compound, space group, functional, elastic stiffness constant C12 [GPa], elastic stiffness constant C13 [GPa], elastic stiffness constant C33 [GPa], elastic stiffness constant C44 [GPa], maximum site-projected spin moment [Bohr magnetons], polycrystalline Poisson's ratio ν (Hill average)
Zr2Co, I4/mmm, N12, 82.04, 88.54, 174.7, 31.57, 0.547, 0.360